Q: What does r2SCAN give for K$_{3}$Bi$_{5}$Cu$_{2}$S$_{10}$ [#58]?
A: The r2SCAN band gap without spin-orbit coupling is 0.85 eV.

Q: What does r²SCAN with spin–orbit coupling give for n-type carriers in Li$_{2}$B$_{10}$H$_{10}$ [#181]?
A: The thermopower S with 1e+18 carriers/cm³ at 900 K is -751 μV K⁻¹, the thermopower S with 1e+19 carriers/cm³ at 900 K is -553 μV K⁻¹, the thermopower S with 1e+20 carriers/cm³ at 900 K is -355 μV K⁻¹ and the thermopower S with 1e+21 carriers/cm³ at 900 K is -158 μV K⁻¹.

Task: estimate the r2SCAN result for AuInSn [#62].
Answer: L* 90, a* coordinate in CIELAB color space -3, CIELAB b* (+ yellow, − blue) 6 and chroma C* 7

Task: estimate the r2SCAN result for a neutral missing Te atom (v$_{\mathrm{Te}}$) (site 3 of 4) in MgCd$_{3}$Se$_{2}$Te$_{2}$ [#156] (48-atom supercell, referenced to the pure elements).
Answer: energy of formation 3.83 eV

Task: estimate the r²SCAN+rVV10 result for Fm-3m Al(111) on P63mc AlN(11-20).
Answer: minimum interfacial distance 1.96 angstrom and interfacial dipole shift 0.514 eV

Q: What does r²SCAN shifted to the HSE06 gap give for Li2AgTcCl8 [C2/m]?
A: The index of refraction along b at a wavelength of 589 nm is 0.15, the refractive index along the a axis at 589 nm is 2.02 and the RI (λ = 589 nm, ⊥ ab plane) is 3.20.

Task: estimate the r²SCAN+rVV10 result for recoil-free γ-ray resonance absorption by gadolinium-155 in NaGdTe$_{4}$ [#125].
Answer: δ(Gd) relative to the SmPd$_{3}$ source 0.61 mm/s, eQV_zz(Gd) 1.31 mm/s, principal EFG component V$_{zz}$ at the Gd site 2.98 ×10²¹ V/m² and electric field gradient asymmetry η at the gadolinium nucleus 0.01

Task: estimate the r2SCAN result for VCoPd$_{6}$ [#123].
Answer: E$_{form}$ -0.15 eV atom⁻¹